DFT results

Compound  Space group  Theory  Result
BaTbPuO6  P-31c  r2SCAN  hole effective mass in the ab plane 7.2 m0; effective mass of holes in the c direction 2.4 m0
Sc2RuSi2  C2/m  r2SCAN  Δ_SC 0.083 meV; London penetration depth λ_L 110 nm; coherence length 380 nm; electronic specific heat coefficient γ including electron-phonon enhancement 10 mJ/(K² mol of formula units); total density of states at E_F (spin up + spin down) 0.62 per eV per atom; free-carrier plasma frequency 2.1 eV
indium vanadate  Cmcm  r2SCAN  conduction-band effective mass 2.70 m0
Zr3Ru  P4/mmm  r2SCAN with the coupling to phonons  r2SCAN electronic specific heat coefficient γ, including any spin-orbit correction 12.87 mJ/(mol K²)